| compound | symmetry | system | theory | remark | result |
|---|---|---|---|---|---|
| Ca6Pd5Zn | Immm | - | r2SCAN | - | width of the hyperbolic frequency range 0.00 eV; avg. Im ε_inter for λ from 800 to 2500 nm 36 |
| NdZnSbO | P4/nmm | for T = 300 K | r2SCAN | - | force from third-order IFCs as % of that from second-order IFCs at classical thermal displacements 20; percentage contribution of four-phonon processes to the scattering of heat-carrying phonons 12; off-diagonal contribution to lattice thermal conductivity in percent 4 |
| Sr2Au2Al3 | C2/m | - | r2SCAN | - | mean Sr Bader volume 20.6 Å3; mean Au Bader volume 35.9 Å3; mean Al Bader volume 16.8 Å3 |
| FeTlAl | I4mm | - | WC | - | density of states N(E) averaged over approximately E_F ± 0.2 eV 0.987 states/eV per atom; average v_F 1.908 10⁵ m/s; spin polarisation in the vicinity of the Fermi level -59.27 %; maximum site-projected spin moment 1.325 Bohr magnetons |
| TaNbAs2O10 | Amm2 | using the TaNbV2O10 cell parameters | r2SCAN | - | low-frequency dielectric constant 17.6 |
| CaYIr6B4 | Pmmm | - | r2SCAN | - | magnetic moment per atom 0.01 μB/atom |
| AgAuGa2Se4 | Fmm2 | - | HSE06 | - | calculated bandgap 0.48 eV |
| alpha-quartz SiO2 | P3221 | As on Si's site | HSE06 | - | metastable (+1/0) CTL above the VBM 4.45 eV; metastable (+1/0) CTL below the CBM 3.34 eV; metastable (0/-1) CTL above the VBM 4.33 eV; metastable (0/-1) CTL below the CBM 3.45 eV |
| LaAg(SO4)2 | P-1 | - | r2SCAN | - | hole effective mass at 5° from the a axis 9.8 m₀; hole effective mass at 2° from the normal to the ac plane 33 m₀; hole effective mass at 6° from the normal to the ab plane 46 m₀ |
| Zr3Os3SiP2(11-21) surface | P-62m | - | r2SCAN | - | surface energy σ 1.94 J/m2 |
| NbPdP2 | Pnma | - | r2SCAN | - | calculated bandgap 0.00 eV |
| Ag2SiS3 | Cc | - | r2SCAN | - | heat of formation -0.46 eV per atom |
| ordered InAs0.875Sb0.125 | P-4m2 | ε_biax = +3.6% in the (001) plane, all other strains zero | GFN1-xTB (tight binding) | - | strain energy per atom 22.89 meV atom⁻¹; avg. in-plane stress (+ = tension) 3.260 GPa |
| zirconium silicate (101)/indium (101) interface | - | - | r2SCAN+rVV10 with HSE06 band edges | - | electron injection barrier 2.28 eV |
| perovskite neodymium gallate | - | - | HSE06 | the highest of several in any direction | longitudinal-optical (LO) phonon frequency at the Brillouin zone center 651 1/cm |
| W4Rh | I4/m | - | PET-OMAD-S (machine-learned potential) | - | lowest optical-branch frequency at the BZ center (negative for an imaginary mode) 118.7 1/cm |